Simulation summary

SnCs2I6 double perovskite was studied in r2SCAN, where its unit cell volume equals 1658 Å³, its number of atoms in the cell equals 36 and its volume per atom equals 46.05 Å³.

PaNSe (space group R-3m) was studied in r²SCAN+rVV10, where its unit cell volume (hexagonal axes) equals 373.5 Å³ and its number of atoms in the cell equals 18.